Within r²SCAN, rhombohedral Ba3Mg7Al2 (R-3m) is found to have a unit-cell volume (hexagonal axes) of 1081 Å³, a number of formula units Z of 3 and a volume per atom of 30.03 Å³. monoclinic lanthanum tantalate was studied in SevenNet-0 (machine-learned potential), where its unit-cell volume equals 335.4 Å³ and its number of formula units Z equals 4. Within PET-MAD-S 1.6 (machine-learned potential), hexagonal Nb4VC2N3 (P-6m2) is found to have a unit-cell volume of 107.4 Å³, a number of atoms in the cell of 10 and a volume per atom of 10.74 Å³. Within r²SCAN, ScNb3Ru4 (Im-3m) is found to have a unit-cell volume of 253.1 Å³ and a number of formula units Z of 2. monoclinic BeMg3Te4 (Cm) was studied in PET-OMAD-S (machine-learned potential), where its unit-cell volume equals 483.1 Å³, its number of atoms in the cell equals 16 and its volume per atom equals 30.19 Å³. Within MACE-MPA-0 (a learned potential that was trained on PBE), at its own relaxed structure and not DFT's, orthorhombic LaNi (Cmcm) is found to have a unit-cell volume of 185.0 Å³, a number of atoms in the cell of 8 and a volume per atom of 23.12 Å³. Within GGA-PBEsol, cubic niobium phosphide (F-43m) is found to have a unit-cell volume (8 atoms) of 168.6 Å³ and a volume per atom of 21.08 Å³. Within r²SCAN, tetragonal Ni5GeAl (P4/mmm) is found to have a unit-cell volume of 84.04 Å³ and a number of formula units Z of 1. Within r²SCAN+rVV10, trigonal BeHgS2 (P3m1) is found to have a unit-cell volume of 77.62 Å³ and a number of atoms in the cell of 4. GeSi2C3 (P63mc) was studied in GGA-PBEsol, where its unit-cell volume equals 130.2 Å³ and its number of formula units Z equals 2. Within MACE-MPA-0 (machine-learned potential), rhombohedral Ca4RhAu3 (R-3m) is found to have a unit-cell volume (hexagonal axes) of 554.6 Å³ and a number of formula units Z of 3. Within PET-OMat-S (machine-learned potential), monoclinic PdNiSe4 (P2/m) is found to have a unit-cell volume (6 atoms) of 117.2 Å³.